Calculated properties

1. PbMg4S3Se2 in C2/m: SOGGA unit cell volume 400.9 Å³, number of atoms in the cell 20, volume per atom 20.04 Å³
2. hexagonal CrN (chromium nitride) in P6₃/mmc, No. 194: PBEsol unit cell volume (Z = 2) 31.37 Å³